DFT results

| compound | symmetry | functional | remark | result |
|---|---|---|---|---|
| Ir2ZrHfAs2 | P-4m2 | revPBE0 | - | conventional cell volume 113.9 Å³; number of formula units Z 1; volume per atom 18.99 Å³ |
| La3Au2Sn4 | C2/m | PET-OMAD-S (machine-learned potential) | - | conventional cell volume (18 atoms) 484.6 Å³ |
| MgCdSeS | P1 | HISS | - | conventional cell volume 198.1 Å³; number of formula units Z 2; volume per atom 24.77 Å³ |
| antiperovskite Ca3SnO | Pm-3m | r2SCAN meta-GGA | - | conventional cell volume (5 atoms) 112.4 Å³ |
| VLaNaO4 | P4/nmm | r2SCAN meta-GGA | - | conventional cell volume (14 atoms) 178.9 Å³; volume per atom 12.78 Å³ |
| wurtzite SiGe | P63mc | DFT (PBE) | - | conventional cell volume 87.70 Å³; number of formula units Z 2; volume per atom 21.93 Å³ |
| InAlNb6 | Pm-3 | PET-OMat-S (machine-learned potential) | - | conventional cell volume 146.7 Å³; number of formula units Z 1; volume per atom 18.34 Å³ |
| PdPt3Si4 | Pm | SevenNet-0 (machine-learned potential) | - | conventional cell volume 122.8 Å³; number of atoms in the cell 8 |
| SnCsP | P3m1 | optB88-vdW | - | conventional cell volume (3 atoms) 102.1 Å³ |
| Ga5As4Sb | Cm | PET-OMAD-S+D3(BJ) (machine-learned potential) | - | conventional cell volume 459.9 Å³; number of formula units Z 2 |
| Fe3RuTi4 | P4/mmm | r2SCAN+rVV10 | - | conventional cell volume 104.4 Å³; number of formula units Z 1 |
| BiLi4K2Sb | Pmm2 | HSE06 hybrid DFT | - | conventional cell volume (Z = 1) 226.3 Å³; volume per atom 28.28 Å³ |
| wolframite-type TaScO4 | - | DFT (PBEsol) | - | conventional cell volume (12 atoms) 138.5 Å³ |
| AuAg3In | R3m | DFT (PBEsol) | - | conventional cell volume (hexagonal axes, 15 atoms) 268.7 Å³ |
| cubic As2O3 | - | DFT-LDA | - | conventional cell volume (80 atoms) 1180 Å³ |
| Ni5KAs3 | Cmcm | r2SCAN meta-GGA | - | conventional cell volume 538.9 Å³; number of atoms in the cell 36; volume per atom 14.97 Å³ |
| TlAg2Zn2As3O12 | C2/c | r2SCAN meta-GGA | - | conventional cell volume (80 atoms) 1006 Å³ |
| HfZrTiN3 | P3m1 | DFT (PBE) | - | conventional cell volume 67.08 Å³; number of atoms in the cell 6 |
| wurtz-stannite MgCu2SiS4 | - | HSEsol | - | conventional cell volume (16 atoms) 294.6 Å³ |
| VLiBeO4 | I-4 | SevenNet-0 (machine-learned potential) | - | conventional cell volume 163.7 Å³; number of formula units Z 2; volume per atom 11.69 Å³ |
| Ba3As2P4N8O6 | P-1 | DFT (PBEsol) | - | conventional cell volume (Z = 1) 311.6 Å³ |
| Co | Fmmm | MEAM (force field) | not the ground state; doubtful: it relaxed to a cell whose proportions differ from the given one's by over 8% | conventional cell volume (4 atoms) 44.27 Å³ |
| Ir3ThB2 | P6/mmm | r2SCAN meta-GGA | - | conventional cell volume (Z = 1) 83.64 Å³ |
| MgAu3 | I4/mmm | DFT (PBEsol) | - | conventional cell volume 135.4 Å³; number of atoms in the cell 8 |